First-principles data

[r2SCAN+rVV10] I-42d AgGaS2(103) on I-42d CuInS2(103), fit 2: separation work = 1.64 J m-2, closest atomic contact across the interface = 2.29 Å, interface dipole Δ = 0.63 eV
[r2SCAN+rVV10] F-43m ZnSe(110)/R-3 CaSnO3(10-14): separation work = 1.10 J m-2, minimum distance across the interface d_min = 1.95 Å, interface dipole Δ = 0.442 eV
[r2SCAN+rVV10] P63/mmc NiAs(10-10) on Ia-3 Y2O3(110) (remark: this method failed a lab check: work of separation): separation work = 0.806 J m-2
[r2SCAN+rVV10] Pm-3n Nb3Sn(100)/R-3c Al2O3(11-23) (remark: this method failed a lab check: work of separation): separation work = 2.12 J m-2